formula, space group, theory, remark, intrinsic thermopower at 600 K with a scattering rate proportional to the density of states [μV K⁻¹], intrinsic thermopower at 900 K with a scattering rate proportional to the density of states [μV K⁻¹]
Ag2 Hg1 S1 Se3 Si1, "Cm, no. 8", r2SCAN + SOC, "The undoped crystal's own electrons and holes change the coefficient by 10 μV/K or more up to 10¹⁸ per cm³ at 600 K and up to 10¹⁹ at 900 K, and the second set's often at heavier doping and lower temperature too. Those values, of which some even have their sign reversed, hang on the gap, and on giving electrons and holes the same relaxation time. r2SCAN usually makes a gap too narrow. HSE06 gives these bands a gap of 1.21 eV", -550, -364